Calculated properties

According to DFT (PBEsol), AgAlSe2 (Pmn21) has a volume of the unit cell (Z = 2) of 194.1 Å³ and a volume per atom of 24.26 Å³.

According to r2SCAN meta-GGA, orthorhombic dysprosium nickel boride (DyNiB₄) (Pbam, no. 55) has a unit-cell volume of 229.9 Å³, a number of atoms in the cell of 24 and a volume per atom of 9.580 Å³.

According to r2SCAN meta-GGA, triclinic Zr₇Sn₁₅TcSbO₄₈ (P1, no. 1) has a unit cell volume (Z = 1) of 879.8 Å³ and a volume per atom of 12.22 Å³.

According to HSE06 hybrid DFT, Fe7Co (Fm-3m) has a cell volume V (32 atoms) of 404.5 Å³ and a volume per atom of 12.64 Å³.

At the r2SCAN meta-GGA level, orthorhombic ordered Ga₀.₅Al₁.₅NSb (Cmm2, no. 35) shows a volume of the conventional unit cell (16 atoms) of 301.3 Å³.

At the r2SCAN meta-GGA level, orthorhombic barium silver tin sulfide (BaAg₂SnS₄) (I222, no. 23) shows a conventional cell volume of 406.0 Å³ and a number of atoms in the cell of 16.

At the r2SCAN meta-GGA level, hexagonal CsV₃GeSb₄ (P6/mmm, no. 191) shows a unit cell volume of 242.9 Å³, a number of atoms in the cell of 9 and a volume per atom of 26.99 Å³.

At the r²SCAN+U level, tetragonal AgPb₂Mg₂V₃O₁₂ (I4₁/acd, no. 142) shows a volume of the unit cell of 2077 Å³ and a number of atoms in the cell of 160.

At the SevenNet-l3i5 (machine-learned potential) level, NiAl3 (R-3m) shows a unit cell volume (hexagonal axes, Z = 3) of 172.7 Å³.

According to DFT (PBEsol), Hg2SSe (Pmc21) has a unit cell volume (8 atoms) of 217.9 Å³ and a volume per atom of 27.24 Å³.

According to PBE+D3(BJ), hexagonal thallium gallium sulfide (TlGaS₂) (P6̄m2, no. 187) has a conventional cell volume (8 atoms) of 196.3 Å³.

At the r²SCAN+U level, monoclinic NaCrP₂O₇ (C2, no. 5) shows a unit cell volume (22 atoms) of 237.4 Å³.

At the r2SCAN meta-GGA level, hexagonal tungsten rhenium carbide (WRe₃C₂) (P6̄m2, no. 187) shows a unit cell volume (6 atoms) of 70.26 Å³.

At the r2SCAN meta-GGA level, Ag2PbGeS4 (Ama2) shows a cell volume of 729.3 Å³, a number of formula units Z of 4 and a volume per atom of 22.79 Å³.

According to r²SCAN+rVV10, OsAlP (Aea2) has a volume of the unit cell of 685.4 Å³, a number of formula units Z of 16 and a volume per atom of 14.28 Å³.

According to DFT (PBE), trigonal tantalum zirconium carbide (TaZrC) (P3m1, no. 156) has a unit cell volume (Z = 1) of 46.07 Å³.

At the r²SCAN+U+rVV10 level, MnIn2SnI6 (R3) shows a cell volume V (hexagonal axes, Z = 3) of 1197 Å³.

At the DFT (PBEsol) level, trigonal Hf₃Ti₃CN₂ (P31m, no. 157) shows a unit cell volume of 125.6 Å³ and a number of formula units Z of 1.

At the PET-MAD (a learned potential that was trained on r²SCAN), at its own relaxed structure and not DFT's level, rock-salt TiN shows a cell volume (8 atoms) of 76.32 Å³.

At the DFT (PBEsol) level, ZnRh2NiC (P4/mmm) shows a unit cell volume of 59.05 Å³ and a number of atoms in the cell of 5.

According to HSE06 hybrid DFT, monoclinic lead cadmium tin sulfide (Pb₄CdSnS₆) (P2/m, no. 10) has a unit cell volume (Z = 1) of 301.8 Å³.

At the rSCAN level, cubic InB₃N₄ (P4̄3m, no. 215) shows a unit cell volume (8 atoms) of 64.24 Å³ and a volume per atom of 8.030 Å³.

At the r²SCAN+U level, Ba3BiFe2O9 (Pnnm) shows a cell volume V of 847.2 Å³ and a number of atoms in the cell of 60.

At the r2SCAN meta-GGA level, monoclinic Zn₁₂InHfTi₄O₇N₁₁ (Pc, no. 7) shows a conventional cell volume (Z = 2) of 887.0 Å³ and a volume per atom of 12.32 Å³.

According to r2SCAN meta-GGA, tetragonal Nd₄CdS₅F₄ (P4/nmm, no. 129) has a unit cell volume (Z = 2) of 527.8 Å³ and a volume per atom of 18.85 Å³.

According to rigid-ion Morse (force field), K2NiF4-type Sr₂ZrO₄ has a volume of the unit cell of 221.7 Å³, a number of atoms in the cell of 14 and a volume per atom of 15.84 Å³.

According to r²SCAN+rVV10, orthorhombic nickel vanadium sulfide (NiV₂S₅) (Cmcm, no. 63) has a unit cell volume of 561.0 Å³ and a number of formula units Z of 4.

At the r²SCAN+rVV10 level, hexagonal CdSb₂Se (P6₃/mmc, no. 194) shows a volume of the unit cell of 260.6 Å³ and a number of formula units Z of 2.

At the r²SCAN+rVV10 level, Fr2Ag2TiS4 (P42/mcm) shows a conventional cell volume (Z = 2) of 505.4 Å³.

According to r²SCAN+U, monoclinic MnTaO₃F (Cc, no. 9) has a volume of the unit cell (Z = 4) of 299.5 Å³ and a volume per atom of 12.48 Å³.

At the PBE+U level, EuCuCd4 (P-62m) shows a unit cell volume of 419.8 Å³ and a number of atoms in the cell of 18.

According to r2SCAN meta-GGA, rhombohedral Zr-Ti-Cu compound Zr₂Ti₃Cu₂ (R3m, no. 160) has a unit cell volume (hexagonal axes, Z = 3) of 363.9 Å³.